| compound | space group | method | mean altermagnetic spin-splitting energy calculated with the HSE06 hybrid functional [eV] |
|---|---|---|---|
| PbCu2PtO4 | I4mm | HSE06 | 0.033 |